glassy SiAlO<sub>x</sub>N<sub>y</sub> (Si:Al = 78:22, O:N = 67:33) was studied in r²SCAN+rVV10 (remark: a learned potential made the glass), where its density equals 2.704 g/cc, its tensile modulus equals 129.360 GPa, its average cation coordination equals 4.044, its mean bond length equals 1.707 Å and its energy of formation ΔE<sub>f</sub> equals -2.279 eV atom⁻¹.
triclinic CuAu<sub>7</sub>(SeO<sub>3</sub>)<sub>8</sub> [P-1] was studied in optB86b-vdW, where its density equals 6.54 g/cc.
Within r2SCAN, orthorhombic Y<sub>4</sub>AlGe<sub>8</sub> [Pmm2] is found to have a density of 5.87 g/cc.
Within r²SCAN+rVV10, Ca2AsI [R-3m] is found to have a density of 3.85 g/cc, an energy above the lowest-energy combination of other phases of -42 meV/atom and a cohesion energy of 3.89 eV atom⁻¹.
orthorhombic YBiCoS<sub>5</sub> [Pmc2<sub>1</sub>] was studied in r²SCAN+rVV10, where its density equals 5.63 g/cc, its energy above the lowest-energy combination of other phases equals 156 meV/atom, its cohesion energy equals 4.34 eV atom⁻¹ and its electronic DOS g(E<sub>F</sub>) equals 0.33 per eV per atom.
Within r2SCAN, orthorhombic CrNiSi [Pnma] is found to have a density of 6.25 g/cc, an energy above the lowest-energy combination of other phases of -62 meV/atom, a cohesion energy of 4.69 eV atom⁻¹ and an electronic DOS g(E<sub>F</sub>) of 0.45 per eV per atom.
Within HSE06, rhombohedral MgAl<sub>2</sub>HfO<sub>6</sub> [R3] is found to have a density of 6.044 g/cc, a nearest-neighbor distance averaged over all atoms of 1.903 Å, a length of lattice vector a of 5.030 Å, a lattice parameter c of 13.27 Å and an average distance from the Al site to its 6 nearest neighbors of 1.928 Å.
tetragonal Mo<sub>2</sub>Si [I4/mmm] was studied in r2SCAN, where its density equals 8.447 g/cc, its nearest-neighbor distance averaged over all atoms equals 2.658 Å, its length of lattice vector a equals 3.158 Å, its lattice parameter c equals 8.671 Å and its average distance from the Si site to its 14 nearest neighbors equals 2.836 Å.
SrCa2In2N4 [Pnnm] was studied in r2SCAN, where its density equals 4.97 g/cc, its energy above the lowest-energy combination of other phases equals 126 meV/atom and its cohesion energy equals 3.92 eV atom⁻¹.
Experimentally, IrBiS (P213) has a density of 12.41 g/cm³ (pyrite type, 298 K, ordered, X-ray density) and a = 6.143 Å (pyrite type, 298 K, ordered). changchengite (IrBiS) was studied in HSE06, where its density equals 12.40 g/cc, its nearest-neighbor distance averaged over all atoms equals 2.503 Å, its length of lattice vector a equals 6.146 Å and its mean separation ⟨d⟩ between sulfur and its 4 closest neighbors equals 2.489 Å.
Within r²SCAN+rVV10, ZnGeO3 [Pbam] is found to have a density of 5.67 g/cc and a cohesion energy of 4.51 eV atom⁻¹.
Within r²SCAN+U, cubic Y<sub>3</sub>VO<sub>6</sub> [Ia-3] is found to have a density of 5.00 g/cc and an energy above the lowest-energy combination of other phases of 96 meV/atom.
ErLuV2O8 [I-4] was studied in PBEsol, where its density equals 6.996 g/cc, its nearest-neighbor distance averaged over all atoms equals 1.822 Å, its length of lattice vector a equals 4.973 Å, its lattice parameter c equals 10.98 Å and its average distance from the Er site to its 8 nearest neighbors equals 2.330 Å.
triclinic RuSiO<sub>6</sub> [P-1] was studied in r²SCAN+rVV10, where its density equals 3.61 g/cc, its energy above the lowest-energy combination of other phases equals 68 meV/atom and its cohesion energy equals 5.14 eV atom⁻¹.
Within HSE06+D3, rhombohedral AlSBr [R3m] is found to have a density of 3.032 g/cc, a nearest-neighbor distance averaged over all atoms of 2.256 Å, a length of lattice vector a of 3.664 Å, a lattice parameter c of 19.63 Å and a minimum distance from Al to any other atom of 2.227 Å.
Cu2GeSb2S6 [Cm] was studied in r²SCAN+rVV10, where its density equals 4.04 g/cc, its energy above the lowest-energy combination of other phases equals 67 meV/atom and its cohesion energy equals 3.60 eV atom⁻¹.